Calculated properties

- C8H5CuN7O2 (space group #2): HSE06 computed minimum direct band gap 3.56 eV
- wurtzite zinc(II) oxide, silicon-sulfur pair (Si_Zn–S_O): HSE06 binding energy Eb for EF at midgap (positive if bound) -0.64 eV, binding energy Eb for EF at the CBM (positive if bound) -0.64 eV, binding energy Eb for neutral pair from neutral constituents (positive if bound) -0.64 eV
- Ga2Pd2Mg2La (space group #166): r2SCAN nearest-neighbour Pd–Ga distance 2.57 Å, nearest-neighbour Mg–Pd distance 2.73 Å, nearest-neighbour La–Ga distance 3.30 Å
- Ba2Cu3O5 (space group Cmmm): r2SCAN+U computed Kane energy parameter of the lowest vertical band-to-band transition 0.20 eV, computed absorption onset relative to the band gap 0.35 eV, birefringence Δn at 589 nm 0.982, refractive index n (λ = 589 nm) 2.26
- TiCo2Si2 (space group #139): PET-OMat-S (machine-learned potential) average volume per atom 12.9 Å^3/atom
- Al3Cu2Zr2 (space group #63): r2SCAN ρλ along the worst axis 31.4 ×10⁻¹⁶ Ω m²
- DyRh3C (space group Pm-3m), electrons: r2SCAN + spin-orbit coupling (remark: The undoped crystal's own electrons and holes change the coefficient by 10 μV/K or more up to 10²¹ per cm³ at 300 K, up to 10²¹ at 600 K and up to 10²¹ at 900 K, and the second set's often at heavier doping and lower temperature too. Those values hang on the overlap, and on giving electrons and holes the same relaxation time. r2SCAN can close a real gap. In the DFT code and without spin-orbit coupling, HSE06 gives these bands no gap) S (300 K, doping 1e+18 cm⁻³) -10 μV K⁻¹, S (300 K, doping 1e+19 cm⁻³) -10 μV K⁻¹, S (300 K, doping 1e+20 cm⁻³) -10 μV K⁻¹, S (300 K, doping 1e+21 cm⁻³) -11 μV K⁻¹
- GeSi4C4Sn (space group Cm): r2SCAN enthalpy of formation 0.19 eV per atom
- Sm2Ge2O7 (space group C2/m): r2SCAN (remark: 4f moments left out) net magnetic moment μ 0.00 μB per atom
- Nb3Ti2Hf2 (space group #166): r2SCAN enthalpy of formation 0.07 eV per atom
- NiBi12O20 (space group #5): r2SCAN+U F_vib(50 K) 47 meV/atom, F_vib(100 K) 43 meV/atom, F_vib(200 K) 25 meV/atom, F_vib(298 K) -1 meV/atom, F_vib(600 K) -121 meV/atom, F_vib(1000 K) -337 meV/atom
- In2Al4As5Sb (space group P3m1), at 2 GPa: TM computed E_gap 0.77 eV
- In3ScY2Se6 (space group #12), (0 1 0) slab, 6.0 Å thick layer: HISS (remark: doubtful: it includes the strain energy of another functional's geometry) surface formation energy 0.74 J/m²
- 2H-molybdenum(IV) sulfide (space group #194), selenium-oxygen pair (Se_S–O_S): HSE06 (remark: shallow levels aren't counted) charge state stable across the entire band gap 0 e
- AlSn gate on Al2O3: r2SCAN with HSE06 band edges (remark: a learned potential made the glass; doubtful) φBp 4.427 eV
- thiospinel Hf2CuS4: r2SCAN electron occupation of the 3d subshell per copper atom 9.7, Cu 3d-band center vs. EF (occupied states) -2.87 eV, electron occupation of the 5d subshell per hafnium atom 2.8, electron occupation of the 3p subshell per sulfur atom 4.7, S 3p-band center vs. EF (occupied states) -4.83 eV
- TbNaS2 (space group #166): r2SCAN (remark: 4f levels left out) convex hull distance ΔE_hull 0.0 meV/atom, volumetric mass density 4.47 g/cm^3
- TaCaN2 (space group #227): r2SCAN optical transmission window width above the lowest-energy plasmon 0.00 eV, hyperbolic bandwidth 0.00 eV, C* (CIE L*C*h) 39, lightness L* 54, colour coordinate a* 37, b* (yellowness/blueness) 11
- ScZr2Co (space group Pnma): r2SCAN reflectance at a wavelength of 450 nm 53 %, reflectance at a wavelength of 550 nm 58 %, reflectance at a wavelength of 633 nm 57 %, reflectance at a wavelength of 650 nm 58 %
- InRh2Ta2Sb (space group #122): r2SCAN average volume per atom 19.4 Å^3/atom
- RbAg3GeS4 (space group P21/m): r2SCAN+rVV10 electron occupation of the 4p subshell per germanium atom 2.2, electron occupation of the 3p subshell per sulfur atom 4.8, S 3p-band center vs. VBM (occupied states) -2.86 eV
- ZnCa3Ge5O14 (space group #150): r2SCAN r2SCAN-calculated gap in the absence of spin-orbit effects 3.26 eV
- Al0.5625Ga0.4375Sb/In0.8125Ga0.1875As0.5Sb0.5 on Al0.5625Ga0.4375Sb(001): HSE06 + spin-orbit coupling conduction-band offset (second layer minus the first layer) -1.02 eV, valence-band offset (first layer minus the second layer) -0.0921 eV, computed bandgap of the first layer 1.24 eV, computed bandgap of the second layer 0.128 eV
- MnTa2Se6 (space group C2/m): r2SCAN+rVV10 ρλ along the worst axis 126 ×10⁻¹⁶ Ω m², transport spin polarization Pt -4 %